Computed values

formula & symmetry & case & functional & remark & result & lab value \\
\hline
Mo$_3$WRu$_{10}$Cu$_2$ & No. 44 & - & PET-OMAD-S (machine-learned potential) & - & speed of sound (shear waves, polycrystal) 3.207 km s⁻¹; θ$_D$ from elastic constants 447.5 K & - \\
LaFe$_2$PN & No. 63 & - & r2SCAN meta-GGA & metallic, and in good metals electrons carry most of the heat & bulk/shear modulus ratio 1.67; longitudinal sound velocity 5.92 km s⁻¹; transverse wave speed c$_T$ 3.42 km s⁻¹; Debye velocity 3.79 km s⁻¹; θ$_D$ 463 K; minimal lattice thermal conductivity (k$_{min}$) 1.2 W m-1 K-1 & - \\
K$_2$Sc(CO$_3$)(PO$_4$) & No. 11 & - & HSE06 hybrid DFT & - & computed band gap E$_g$ 6.5 eV & - \\
Mo$_{0.25}$W$_{0.75}$S$_2$/PtS$_2$ bilayer & - & - & HSE06 with r²SCAN's spin-orbit shift & - & computed band gap E$_g$ of PtS$_2$ 2.621 eV; computed band gap E$_g$ of Mo$_{0.25}$W$_{0.75}$S$_2$ 2.048 eV & - \\
ScMgZn$_2$ & No. 194 & - & r2SCAN meta-GGA & - & distance between nearest zinc atoms 2.49 Å; Mg–Zn nearest-neighbor distance 2.74 Å; Sc–Zn nearest-neighbor distance 2.79 Å & - \\
Ag$_2$InAlO$_4$ & No. 164 & temperature: 300 K & r2SCAN meta-GGA & - & phonon frequency at which cumulative κ$_{lat}$ reaches 50% of the total 91 cm-1; phonon frequency at which cumulative κ$_{lat}$ reaches 90% of the total 220 cm-1 & - \\
Ba$_2$InTiO$_6$ & No. 225 & - & r2SCAN meta-GGA & - & Ba 5d projected DOS at the Fermi level (states/eV per Ba atom) 0.038; In 5s projected DOS at the Fermi level (states/eV per In atom) 0.001; In 5p projected DOS at the Fermi level (states/eV per In atom) 0.023; Ti 3d projected DOS at the Fermi level (states/eV per Ti atom) 0.021; O 2p projected DOS at the Fermi level (states/eV per O atom) 0.92 & - \\
HfSi & F-43m & - & HSE06 hybrid DFT & doubtful: it includes the strain energy of another functional's geometry & formation energy 0.5 eV per atom & HfSi (Pnma): formation enthalpy = -34 kcal/mol (298 K, listed as formation energy) \\
HoSF & No. 129 & - & r²SCAN shifted to the HSE06 gap & 4f levels left out & computed optical absorption onset relative to E$_g$ 0.45 eV; optical absorption edge at 10 μm⁻¹ (direct transitions only) 4.16 eV; absorption coefficient at 589 nm from direct transitions 0.00 per μm; η$_{max}$ of an ideal 0.5 μm thick solar cell (direct transitions only) 9.3 % & - \\
C$_{22}$H$_{12}$N$_6$NiS$_4$ & No. 2 & - & r²SCAN+rVV10 & - & single-crystal elastic constant C45 2.1 GPa; single-crystal elastic constant C46 -5.3 GPa; single-crystal elastic constant C56 4.9 GPa & - \\
Mg$_6$RhAg$_3$ & No. 11 & - & r2SCAN meta-GGA & - & formation energy -0.2 eV per atom & - \\
amorphous Ti$_{33.33}$O$_{66.67}$ (at.%) & - & C in an interstitial position (C$_\text{i}$), mean across sites & HSE06 hybrid DFT & this method missed its lab check; a learned potential made the glass; only 2 of 6 sites gave a value & vertical charge transition level above the VBM, charge -1 to 0 2.41 eV; vertical transition level (-1 → 0), depth below the conduction band minimum 1.83 eV & - \\